crystal & space group & theory & result \\
\hline
Pd6PtZn5 & #71 & r2SCAN & nearest-neighbour Pd–Zn distance 2.57 Å; nearest-neighbour Pt–Zn distance 2.73 Å \\
Ga2AlVO6 & #15 & r2SCAN+U & nearest-neighbour Ga–O distance 1.82 Å; nearest-neighbour Al–O distance 1.89 Å; nearest-neighbour V–O distance 1.93 Å \\
La2CuCoO6 & #148 & r2SCAN+U & nearest-neighbour Co–O distance 1.96 Å; nearest-neighbour Cu–O distance 1.97 Å; nearest-neighbour La–O distance 2.44 Å \\
Sr2AcCoO5 & #140 & r2SCAN+U & nearest-neighbour Co–O distance 1.84 Å; nearest-neighbour Sr–O distance 2.44 Å; nearest-neighbour Ac–O distance 2.83 Å \\